{"compound": "monoclinic Pb₂Cu₃B₄O₁₁", "space_group": "P2/c", "method": "r2SCAN", "energy above hull [meV/atom]": 16, "cohesive energy [eV/atom]": 5.47, "density [g/cm³]": 5.81, "formation energy with spin-orbit coupling [eV/atom]": -1.771}
{"compound": "AuCrTe2", "space_group": "R-3m", "method": "r2SCAN+rVV10", "energy above hull [meV/atom]": 83, "cohesive energy [eV/atom]": 3.37, "density [g/cm³]": 7.54, "formation energy with spin-orbit coupling [eV/atom]": -0.201}
{"compound": "Ac2HgPuO8", "space_group": "P2/m", "method": "r2SCAN", "energy above hull [meV/atom]": 92, "cohesive energy [eV/atom]": 5.26, "density [g/cm³]": 8.64, "formation energy with spin-orbit coupling [eV/atom]": -2.530}
{"compound": "monoclinic Ba₆GeP₂", "space_group": "C2/m", "method": "r2SCAN+rVV10", "energy above hull [meV/atom]": 109, "cohesive energy [eV/atom]": 3.54, "density [g/cm³]": 3.78}
{"compound": "triclinic Li₄FeP₆O₁₈", "space_group": "P1", "method": "r2SCAN+U", "energy above hull [meV/atom]": 52, "density [g/cm³]": 2.52}
{"compound": "Na2LiAsS4", "space_group": "I-42m", "method": "r2SCAN", "energy above hull [meV/atom]": 23, "cohesive energy [eV/atom]": 3.22, "density [g/cm³]": 2.59}
{"compound": "triclinic Cu₂PuCl₈", "space_group": "P1̄", "method": "r2SCAN+rVV10", "energy above hull [meV/atom]": 62, "cohesive energy [eV/atom]": 3.40, "density [g/cm³]": 4.01, "formation energy with spin-orbit coupling [eV/atom]": -1.364}
{"compound": "monoclinic ordered K₁.₅Li₀.₅ThO₃", "space_group": "C2/m", "method": "r2SCAN", "energy above hull [meV/atom]": 80, "cohesive energy [eV/atom]": 5.55, "density [g/cm³]": 5.46, "formation energy with spin-orbit coupling [eV/atom]": -2.802}
{"compound": "trigonal Ca₃Rh₂H₁₂", "space_group": "P3̄m1", "method": "r2SCAN", "energy above hull [meV/atom]": 0.0, "cohesive energy [eV/atom]": 3.24, "density [g/cm³]": 3.30}
{"compound": "monoclinic Sr₃ScP₃", "space_group": "P2₁/c", "method": "r2SCAN+rVV10", "energy above hull [meV/atom]": 33, "cohesive energy [eV/atom]": 4.34, "density [g/cm³]": 3.30}
{"compound": "triclinic Co₂Mn₃Ti(PO₄)₆", "space_group": "P1", "method": "r2SCAN+U", "energy above hull [meV/atom]": 34, "density [g/cm³]": 3.49}
{"compound": "LiGdNiPb", "space_group": "F-43m", "method": "r2SCAN", "energy above hull [meV/atom]": 73, "cohesive energy [eV/atom]": 3.70, "density [g/cm³]": 9.74, "formation energy with spin-orbit coupling [eV/atom]": -0.434}
{"compound": "monoclinic RaNb₂O₆", "space_group": "P2₁/c", "method": "r2SCAN", "energy above hull [meV/atom]": 0.0, "cohesive energy [eV/atom]": 6.57, "density [g/cm³]": 6.52, "formation energy with spin-orbit coupling [eV/atom]": -3.084}
{"compound": "LaTiO2N", "space_group": "P1", "method": "r2SCAN", "energy above hull [meV/atom]": 28, "cohesive energy [eV/atom]": 6.78, "density [g/cm³]": 6.28}
{"compound": "orthorhombic RbCuPaSe₃", "space_group": "Cmcm", "method": "r2SCAN+rVV10", "energy above hull [meV/atom]": 0.0, "cohesive energy [eV/atom]": 4.69, "density [g/cm³]": 6.16, "formation energy with spin-orbit coupling [eV/atom]": -1.363}
{"compound": "monoclinic CaLaO₂I", "space_group": "P2₁/m", "method": "r2SCAN+rVV10", "energy above hull [meV/atom]": 68, "cohesive energy [eV/atom]": 5.82, "density [g/cm³]": 4.68, "formation energy with spin-orbit coupling [eV/atom]": -3.101}
{"compound": "cubic LiZrPdGa", "space_group": "F4̄3m", "method": "r2SCAN", "energy above hull [meV/atom]": 0.0, "cohesive energy [eV/atom]": 4.22, "density [g/cm³]": 7.28}
{"compound": "monoclinic MgVP₂O₇", "space_group": "C2", "method": "r2SCAN+U", "energy above hull [meV/atom]": 19, "density [g/cm³]": 3.44}
{"compound": "triclinic LiBrCl₄", "space_group": "P1̄", "method": "r2SCAN+rVV10", "energy above hull [meV/atom]": 60, "cohesive energy [eV/atom]": 2.15, "density [g/cm³]": 2.55}
{"compound": "monoclinic Mn₂PtBr₈", "space_group": "C2/m", "method": "r2SCAN+U+rVV10", "energy above hull [meV/atom]": 77, "density [g/cm³]": 4.83, "formation energy with spin-orbit coupling [eV/atom]": -0.750}
{"compound": "Cs3Mg2HgF9", "space_group": "P-3m1", "method": "r2SCAN", "energy above hull [meV/atom]": 16, "cohesive energy [eV/atom]": 3.98, "density [g/cm³]": 5.69, "formation energy with spin-orbit coupling [eV/atom]": -3.052}
{"compound": "trigonal CsKPtF₆", "space_group": "P3̄1c", "method": "r2SCAN", "energy above hull [meV/atom]": 48, "cohesive energy [eV/atom]": 3.73, "density [g/cm³]": 4.00, "formation energy with spin-orbit coupling [eV/atom]": -2.362}
{"compound": "monoclinic ThVO₄Cl", "space_group": "C2/m", "method": "r2SCAN", "energy above hull [meV/atom]": 0.0, "cohesive energy [eV/atom]": 6.45, "density [g/cm³]": 5.19, "formation energy with spin-orbit coupling [eV/atom]": -3.130}
{"compound": "Cs5TcO4F2", "space_group": "Amm2", "method": "r2SCAN+rVV10", "energy above hull [meV/atom]": 41, "cohesive energy [eV/atom]": 4.10, "density [g/cm³]": 4.73}
{"compound": "Li2TlPdBr6", "space_group": "P-1", "method": "r2SCAN+rVV10", "energy above hull [meV/atom]": 61, "cohesive energy [eV/atom]": 2.88, "density [g/cm³]": 4.71, "formation energy with spin-orbit coupling [eV/atom]": -0.968}
{"compound": "Tl5Ce2Br12", "space_group": "C2/m", "method": "r2SCAN+U", "energy above hull [meV/atom]": 96, "density [g/cm³]": 5.08}
{"compound": "Am3CmV4O16", "space_group": "C222", "method": "r2SCAN", "energy above hull [meV/atom]": 0.0, "cohesive energy [eV/atom]": 6.17, "density [g/cm³]": 6.96, "net moment [μB per formula unit]": 1, "formation energy with spin-orbit coupling [eV/atom]": -3.068}
{"compound": "orthorhombic La₂YAuTe₅", "space_group": "Cmc2₁", "method": "r2SCAN+rVV10", "energy above hull [meV/atom]": 30, "cohesive energy [eV/atom]": 4.75, "density [g/cm³]": 7.20, "formation energy with spin-orbit coupling [eV/atom]": -1.504}
{"compound": "tetragonal SrHgBr₄", "space_group": "I4₁/a", "method": "r2SCAN+rVV10", "energy above hull [meV/atom]": 22, "cohesive energy [eV/atom]": 2.90, "density [g/cm³]": 5.28, "formation energy with spin-orbit coupling [eV/atom]": -1.457}
{"compound": "SrSe", "space_group": "R3m", "method": "r2SCAN+rVV10", "energy above hull [meV/atom]": 101, "cohesive energy [eV/atom]": 4.61, "density [g/cm³]": 4.51, "measured": "SrSe (Fm-3m): cohesive energy = 776 kJ/mol (heats of formation); SrSe (phase not stated): density = 4.54 g/cm³ (cubic)"}
{"compound": "monoclinic HgInVCl₆", "space_group": "C2", "method": "r2SCAN+U+rVV10", "energy above hull [meV/atom]": 116, "density [g/cm³]": 3.37, "formation energy with spin-orbit coupling [eV/atom]": -1.178}
{"compound": "trigonal K₃ScTa₂O₈", "space_group": "P3̄m1", "method": "r2SCAN", "energy above hull [meV/atom]": 77, "cohesive energy [eV/atom]": 6.11, "density [g/cm³]": 4.73, "formation energy with spin-orbit coupling [eV/atom]": -2.882}